r²SCAN+rVV10 run on Rb3LaCe2Te6 [#12] finished: effective electron mass in the a direction = 17 m₀, effective electron mass in the b direction = 17 m₀
r²SCAN+rVV10 run on C14H14ClNO2S [#2] finished: electron effective mass along an axis tilted 17 degrees from [10−1] = 2.5 m₀, electron effective mass along an axis tilted 5 degrees from [101] = 3.9 m₀, conduction-band effective mass at 13° to the b direction = 8.1 m₀